First-principles data

r2SCAN run on Sc2Pd3Zn (P-3m1) finished: elastic tensor component C11 = 182 GPa, elastic tensor component C12 = 109 GPa, elastic tensor component C13 = 92.7 GPa, elastic tensor component C33 = 201 GPa, elastic tensor component C44 = 14.9 GPa, elastic tensor component C14 = 7.9 GPa
r2SCAN run on Mg3Zn2Ga4 (C2/m) finished: elastic tensor component C46 = -6.5 GPa
r2SCAN run on Sr2PtCuN (P4/mmm) finished: elastic tensor component C11 = 133 GPa, elastic tensor component C12 = 37.3 GPa, elastic tensor component C13 = 33.9 GPa, elastic tensor component C33 = 197 GPa, elastic tensor component C44 = 27.0 GPa, elastic tensor component C66 = 37.7 GPa
r2SCAN run on Ba2LaRh (P4/nmm) finished: elastic tensor component C11 = 40.7 GPa, elastic tensor component C12 = 12.9 GPa, elastic tensor component C13 = 7.7 GPa, elastic tensor component C33 = 29.1 GPa, elastic tensor component C44 = 7.9 GPa, elastic tensor component C66 = 8.7 GPa
r2SCAN run on Cu6InSn (Pmm2) finished: elastic tensor component C11 = 214 GPa, elastic tensor component C12 = 94.1 GPa, elastic tensor component C13 = 104 GPa, elastic tensor component C22 = 184 GPa, elastic tensor component C23 = 90.9 GPa, elastic tensor component C33 = 155 GPa
r2SCAN+rVV10 run on BaP3 (P21/c) finished: elastic tensor component C11 = 88.2 GPa, elastic tensor component C12 = 23.5 GPa, elastic tensor component C13 = 22.5 GPa, elastic tensor component C22 = 62.9 GPa, elastic tensor component C23 = 36.4 GPa, elastic tensor component C33 = 100 GPa
r2SCAN run on Cu2ZnSnSe3S (P1) finished: elastic tensor component C11 = 89.8 GPa, elastic tensor component C12 = 55.6 GPa, elastic tensor component C13 = 55.6 GPa, elastic tensor component C22 = 89.5 GPa, elastic tensor component C23 = 55.7 GPa, elastic tensor component C33 = 90.4 GPa
r2SCAN run on Mn4Ga11 (P-1) finished: elastic tensor component C44 = 32.4 GPa, elastic tensor component C55 = 41.2 GPa, elastic tensor component C66 = 47.9 GPa, elastic tensor component C14 = -6.9 GPa, elastic tensor component C15 = -2.3 GPa, elastic tensor component C16 = -7.0 GPa
r2SCAN+rVV10 run on BiCu3O2(SeO3)2Cl francisite finished: elastic tensor component C11 = 117 GPa, elastic tensor component C12 = 74.5 GPa, elastic tensor component C13 = 39.8 GPa, elastic tensor component C22 = 132 GPa, elastic tensor component C23 = 31.7 GPa, elastic tensor component C33 = 81.6 GPa
r2SCAN run on Sr2Pd3Ga4Al (P-4m2) finished: elastic tensor component C11 = 111 GPa, elastic tensor component C12 = 48.3 GPa, elastic tensor component C13 = 76.1 GPa, elastic tensor component C33 = 107 GPa, elastic tensor component C44 = 30.7 GPa, elastic tensor component C66 = 17.6 GPa
r2SCAN run on Co4ZnGa11 (P2/m) finished: elastic tensor component C11 = 230 GPa, elastic tensor component C12 = 78.9 GPa, elastic tensor component C13 = 61.9 GPa, elastic tensor component C22 = 146 GPa, elastic tensor component C23 = 82.6 GPa, elastic tensor component C33 = 219 GPa
r2SCAN+rVV10 run on Sr2RhZn (R3m) finished: elastic tensor component C11 = 68.2 GPa, elastic tensor component C12 = 35.5 GPa, elastic tensor component C13 = 10.8 GPa, elastic tensor component C33 = 31.3 GPa, elastic tensor component C44 = 5.3 GPa, elastic tensor component C14 = 1.9 GPa